DFT results

With r²SCAN, we obtain for Ti2Nb2GaC3 [P63/mmc, #194] an ε1 at 633 nm of 0.49 and an absorptive part ε2 of the complex permittivity for 633 nm light of 30.

With r²SCAN, we obtain for Li2MgPt2Si2 [R-3m] an ε1 at 633 nm of -6.6 and an absorptive part ε2 of the complex permittivity for 633 nm light of 13.

Calculations on Sc6Sn2CO [Fm-3m, #225] with r²SCAN yield an ε1 at 633 nm of 1.6 and an absorptive part ε2 of the complex permittivity for 633 nm light of 7.6.

Calculations on La2Co4GaAl [P-3m1, #164] with r²SCAN yield an ε1 at 633 nm of -6.8 and an absorptive part ε2 of the complex permittivity for 633 nm light of 17.

Calculations on TiNb2Zn [P4mm] with r²SCAN yield an ε1 at 633 nm of -3.2 and an absorptive part ε2 of the complex permittivity for 633 nm light of 25.

Calculations on Zr2Ni2Sn [P42/mnm, #136] with r²SCAN yield an ε1 at 633 nm of 3.0 and an absorptive part ε2 of the complex permittivity for 633 nm light of 25.

Calculations on L21 AgAuZn2 with r²SCAN yield an ε1 at 633 nm of -14 and an absorptive part ε2 of the complex permittivity for 633 nm light of 2.0.

Calculations on La3Al4Si2 [C2/m, #12] with r²SCAN yield an ε1 at 633 nm of -1.6 and an absorptive part ε2 of the complex permittivity for 633 nm light of 16.